| Crystal | Space group | Method | Energy above the mixture of competing phases (RPA) [meV/atom] |
|---|---|---|---|
| C2O6Pb | P21/c | the RPA on the rivals' mixture (on r²SCAN's orbitals) | 132 |